DFT results

When BaHfBr₆ (No. 12) is calculated with r2SCAN+rVV10 shifted to the HSE06 gap, the RI at 589 nm (along b) is 1.99, the n (λ = 589 nm, E nearly ⊥ ab) is 2.01 and the 589 nm refractive index along an indicatrix axis inclined at 7° to a is 2.05. When AgMn(IO3)3 (P-1) is calculated with r2SCAN+rVV10, the energy above hull (E_hull) is 58 meV/atom, the cohesive energy (E_coh) is 3.25 eV atom⁻¹, the D_calc is 5.47 g cm⁻³ and the formation energy with SOC is -0.621 eV atom⁻¹.